TaRu2Ba3O9 (space group P63/mmc) by DFT (r2SCAN) (remark: has imaginary modes; may be too low, without LO-TO splitting) -> ω_max 799 cm^-1
MnCa5S6 (space group C2/m) by DFT (r2SCAN) -> ω_max 344 cm^-1, maximum ω_LO(Γ) 344 cm^-1, ⟨ω_ph⟩ 195 cm^-1, Debye temperature from the mean phonon frequency 375 K, largest gap in the vibrational density of states (VDOS) 0 cm^-1, ZPVE 36.3 meV atom⁻¹
BaLa2Sc2O7 (space group P42/mnm) by DFT (r2SCAN) -> ω_max 706 cm^-1, ⟨ω_ph⟩ 289 cm^-1, Debye temperature from the mean phonon frequency 555 K, largest gap in the vibrational density of states (VDOS) 76 cm^-1, ZPVE 53.8 meV atom⁻¹, specific heat c_v at 298 K 0.403 kJ/(kg K)
GaCr3 (space group Pm-3n) by DFT (r2SCAN) -> ω_max 275 cm^-1, ⟨ω_ph⟩ 185 cm^-1, Debye temperature from the mean phonon frequency 354 K, largest gap in the vibrational density of states (VDOS) 0 cm^-1, ZPVE 34.3 meV atom⁻¹, specific heat c_v at 298 K 0.412 kJ/(kg K)